With r²SCAN, we obtain for the (211) facet of Ta2Si (ditantalum silicide) (I4/mcm) a surface energy of 2.72 J/m².

With HSE06, we obtain for the K4MgW3O12(010) surface (P-1) (outermost layer O, subsurface K, from the bulk band edges) a surface ionization energy of 6.97 eV.

Calculations on the (10-14) facet of Sc2(SO4)3 (scandium sulphate) (R-3c) (outermost layer ScO2, subsurface O, from the bulk band edges) with r²SCAN yield a surface electron affinity of 2.58 eV.

Calculations on FeSn (iron monostannide) (C2/m) with r²SCAN yield an elastic constant (C11) of 141 GPa, an elastic constant (C12) of 54.5 GPa, an elastic constant (C13) of 58.8 GPa, an elastic constant (C22) of 151 GPa, an elastic constant (C23) of 39.4 GPa and an elastic constant (C33) of 187 GPa.

Calculations on Rb2Po5 (C2/m) with r2SCAN+rVV10 yield a mean Bader charge (Rb) of 0.78 e and a mean Bader charge (Po) of -0.31 e.

Calculations on a neutral Ru vacancy (V_Ru) in LaRuGe (P4/nmm) (24-atom host supercell, chemical potentials taken from the elemental phases) with r²SCAN yield a formation energy of 1.41 eV.

With r2SCAN + spin-orbit coupling, we obtain for LiVHP2O7 (P-1) a magnetic anisotropy constant of 0.015 MJ/m³ and a magnetic anisotropy energy of 0.012 meV per magnetic atom.

Calculations on VBrCl3 (P21/m) with r2SCAN+U+rVV10 yield an electrons per atom (filled shells, V 3d) of 3.5, a band centre from the valence band top (filled shells, V 3d) of -3.23 eV, an electrons per atom (filled shells, Br 4p) of 5.2, a band centre from the valence band top (filled shells, Br 4p) of -2.48 eV, an electrons per atom (filled shells, Cl 3p) of 5.3 and a band centre from the valence band top (filled shells, Cl 3p) of -3.17 eV.

With HSE06, we obtain for a neutral Nb vacancy (V_Nb) (site 2 of 2) in MgZrNb2O8 (P2) (48-atom host supercell, chemical potentials taken from the elemental phases) a formation energy of 18.34 eV.

With r²SCAN, we obtain for Ca4YPd5 (P4/mmm) a reflectance (450 nm) of 45 %, a reflectance (550 nm) of 64 %, a reflectance (633 nm) of 71 % and a reflectance (650 nm) of 72 %.

With r2SCAN+U, we obtain for SrZnMn(PO4)2 (P-1) an elastic constant (C45) of -1.0 GPa, an elastic constant (C46) of 2.5 GPa and an elastic constant (C56) of 5.9 GPa.

Calculations on Cs2InPu3O12 (R-3m) with r²SCAN yield a magnetisation of 0.18 T.

With r2SCAN with HSE06's shift, we obtain for amorphous Al60Ti40 oxide (remark: a learned potential made the glass) a theoretical Tauc gap of 4.205 eV and a refractive index at 633 nm of 2.001.

Calculations on TaNb3Co4Ge4 (P-43m) with PBEsol+DMFT yield a largest lasting moment of a d shell in the paramagnet of 0.042 μB and a largest instantaneous moment of a d shell of 1.717 μB.

With r²SCAN, we obtain for SrCaAs2O7 (P-1) a mean Bader charge (Sr) of 1.70 e, a mean Bader charge (Ca) of 1.65 e, a mean Bader charge (As) of 2.82 e and a mean Bader charge (O) of -1.28 e.

With r²SCAN, we obtain for C-type promethia a bulk modulus of 137 GPa.

Calculations on Sr3V2O8 (0001) [R-3m] covered by AlAsO4 (0001) [P3121] with r2SCAN+rVV10 yield a work of separation of 1.63 J/m², a shortest distance across of 1.78 Å and an interface dipole of 3.48 eV.

Calculations on an isolated Al solute atom in tetragonal molybdenum monoboride with r²SCAN (remark: it replaces Mo; with a chemical potential of -0.75 eV for the replaced atom) yield a heat of solution from its element of 0.34 eV.

Calculations on the N–O complex (N_As–O_As) in GaAs (gallium monoarsenide) with HSE06 yield a net spin moment (charge +1) of 0 μB.

With r2SCAN+rVV10, we obtain for P4/mmm NbRu(101) on Fm-3m ZrO2(111) a shortest distance across of 1.99 Å and an interface dipole of 0.825 eV.

Calculations on Sr3Ag2Fe2O5S2 (I4/mmm) with r²SCAN yield an electrons per atom (filled shells, Ag 4d) of 9.8, a band centre from the valence band top (filled shells, Ag 4d) of -3.60 eV, an electrons per atom (filled shells, Fe 3d) of 5.8, a band centre from the valence band top (filled shells, Fe 3d) of -4.06 eV, an electrons per atom (filled shells, O 2p) of 5.2 and a band centre from the valence band top (filled shells, O 2p) of -2.96 eV.

Calculations on CuPd5Se8 (F-43m) (pair: Cu Pd) with a learned potential, in random cells that it relaxed and DFT didn't yield an ordering energy by a learned potential, in cells that it relaxed and DFT didn't of 34 meV per atom.

Calculations on Y6P5Se (C2/m) with r²SCAN yield a colour CIELAB (L*) of 65, a colour CIELAB (a*) of -1, a colour CIELAB (b*) of 0.00 and a colour CIELAB (C*) of 1.

Calculations on ScPd5Te (P4/mmm) with r²SCAN yield a mean interband ε2 from 800 to 2500 nm of 37.

Calculations on Ima2 Sr2In2O5(100) on C2/m Ga2O3(100), fit 2 with r2SCAN+rVV10 yield a shortest distance across of 1.80 Å.

Calculations on LiH2At (Cmcm) with r2SCAN+rVV10 yield a mean Bader basin volume (Li) of 4.3 Å³, a mean Bader basin volume (H) of 9.2 Å³ and a mean Bader basin volume (At) of 61.6 Å³.

Calculations on AgInF4 (C2/c) with r²SCAN (remark: has imaginary modes) yield a most imaginary phonon frequency of -12 cm-1, a highest phonon frequency of 530 cm-1 and a highest longitudinal phonon frequency at gamma of 530 cm-1.

Calculations on an YGa6/Si (001) Schottky contact with r²SCAN yield an interface energy of 0.54 J/m².

With HSE06, we obtain for Ni5GaBi (P4/mmm) a theoretical band gap of 0.00 eV.

Calculations on ZrMn5P3 (P21/m) with r²SCAN yield a magnetisation of 0.074 T and a spin polarisation at Fermi level of -27 %.

With r²SCAN, we obtain for CuTi5S10 (P-1) a states at the Fermi level of 0.37 per eV per atom.

Calculations on Sr2ZnPtO6 (R-3) with r²SCAN yield a nearest neighbours (Pt–O) of 1.95 Å, a nearest neighbours (Zn–O) of 2.05 Å and a nearest neighbours (Sr–O) of 2.52 Å.